Simulation summary

Task: estimate the r2SCAN result for SiO2 (silica) (I-4).
Answer: cell volume V 382.2 Å³, number of formula units Z 8 and volume per atom 15.92 Å³

Q: What does PBE give for K3Li2AuTe3 (P63/mmc)?
A: The cell volume V is 579.4 Å³ and the number of atoms in the cell is 18.

Task: estimate the PBEsol result for ZrTe2 (zirconium ditelluride) (C2/m).
Answer: cell volume V (Z = 4) 308.1 Å³ and volume per atom 25.68 Å³

Q: What does PBEsol give for MnRh5Au2 (I4/mmm) (remark: not the ground state)?
A: The cell volume V is 226.6 Å³ and the number of atoms in the cell is 16.

Task: estimate the r2SCAN+rVV10 result for PbSb (R3m).
Answer: cell volume V (hexagonal axes, Z = 6) 430.8 Å³

Q: What does PET-OMat-S (machine-learned potential) give for InGaSb2 (P3m1)?
A: The cell volume V is 133.4 Å³ and the number of formula units Z is 1.

Task: estimate the vdW-DF-cx result for hexagonal diamond silicon.
Answer: cell volume V 82.58 Å³ and number of atoms in the cell 4

Q: What does r2SCAN give for Co2SnGe (P21/c)?
A: The cell volume V (16 atoms) is 233.1 Å³.

Q: What does PBE give for TaVCo2Sb2 (I-42d)?
A: The cell volume V (24 atoms) is 415.2 Å³ and the volume per atom is 17.30 Å³.

Q: What does HSE06 give for Ba2Te2SeS3 (Fmm2)?
A: The cell volume V (32 atoms) is 935.1 Å³.

Q: What does r2SCAN+rVV10 give for K2NaLiSe2 (Ibam)?
A: The cell volume V (24 atoms) is 627.6 Å³.

Q: What does LC-ωPBE+SOC give for Na2CaPbBr6 (R3)?
A: The cell volume V (hexagonal axes, Z = 3) is 967.1 Å³.

Task: estimate the r2SCAN result for HfPtZn2 (Fm-3m).
Answer: cell volume V 244.8 Å³ and number of formula units Z 4

Task: estimate the r2SCAN+D3(BJ) result for AuPS2 (Pm).
Answer: cell volume V 87.14 Å³ and number of atoms in the cell 4

Q: What does r2SCAN give for InTa(PO4)2(SO4) (Cc)?
A: The cell volume V (68 atoms) is 994.8 Å³ and the volume per atom is 14.63 Å³.

Task: estimate the HSE06 result for Ti2GaB6 (R-3m).
Answer: cell volume V (hexagonal axes, Z = 3) 232.8 Å³

Q: What does MACE-MPA-0 (machine-learned potential) give for TiZrO4 (P21/c)?
A: The cell volume V is 143.2 Å³, the number of formula units Z is 2 and the volume per atom is 11.94 Å³.

Task: estimate the HSE06 result for AgCu2PS4 (Pmn21).
Answer: cell volume V (16 atoms) 302.3 Å³ and volume per atom 18.89 Å³

Q: What does r2SCAN+rVV10 give for GaTi6VO16 (Pm)?
A: The cell volume V is 246.5 Å³ and the number of atoms in the cell is 24.

Q: What does r2SCAN+rVV10 give for C7H10FN3O3S (P-1)?
A: The cell volume V (Z = 2) is 480.5 Å³.

Task: estimate the PET-OMat-S (machine-learned potential) result for Zn8S5Se3 (P3m1).
Answer: cell volume V 343.3 Å³ and number of formula units Z 1

Q: What does r2SCAN give for SrPd2Al (P63/mmc)?
A: The cell volume V (8 atoms) is 175.9 Å³.

Task: estimate the r2SCAN result for InSiCN (P3m1).
Answer: cell volume V (4 atoms) 50.39 Å³

Task: estimate the r2SCAN+rVV10 result for OsSe2Br12 (C2/m).
Answer: cell volume V 914.1 Å³ and number of atoms in the cell 30